DFT results

HSE06 predicts that rhombohedral silver cadmium plutonium oxide Ag$_{2}$CdPuO$_{6}$ (space group R$\bar{3}$) has a theoretical E$_{g}$ (one spin channel) of 3.07 eV.
r2SCAN+SOC gives tetragonal intermetallic Hf$_{5}$FeZn$_{4}$ (space group P4/mmm) a magnetocrystalline anisotropy constant of 0.76 MJ/m³ and an E$_{MCA}$ of 0.82 meV per magnetic atom.
r2SCAN+rVV10 predicts that Fm$\bar{3}$m SrCl$_{2}$(111)/P6$_{3}$/mmc BN(0001) has a W$_{sep}$ of 0.211 J/m2, a closest atomic contact across the interface of 3.26 Å and an interfacial dipole of 0.365 eV.
r2SCAN+rVV10 gives AgBi5Se8 (space group F-43m) (at 300 K) a median mean free path of heat carriers of 8.4 nm, a κ-weighted median phonon speed of 0.99 km s⁻¹ and a thermal-conductivity-weighted median phonon lifetime of 8.4 ps.